First-principles data

orthorhombic distrontium silicide
functional: GGA-PBEsol
volume of the conventional unit cell (Z = 4): 385.2 Å³
volume per atom: 32.10 Å³

BaGa4La [P6/mmm]
functional: GGA-PBEsol
volume of the conventional unit cell: 152.1 Å³
number of formula units Z: 1